Zr3NbC4 in R-3m, No. 166 by r2SCAN → resistivity at 300 K of a square wire 8 nm wide in r2SCAN, with any correction for spin-orbit coupling 59.2 μΩ cm, Drude lifetime of the electrons at 300 K in r2SCAN, with any correction for spin-orbit coupling 7.4 fs, phonon-limited resistivity at 77 K by Ziman's formula in r2SCAN, with any correction for spin-orbit coupling 3.65 μΩ cm, plasma energy in r2SCAN, with any correction for spin-orbit coupling 4.24 eV, rise of the phonon-limited resistivity with temperature at 300 K in r2SCAN, with any correction for spin-orbit coupling 0.447 % per K, ratio of the highest to the lowest resistivity by direction in r2SCAN, with any correction for spin-orbit coupling 1.03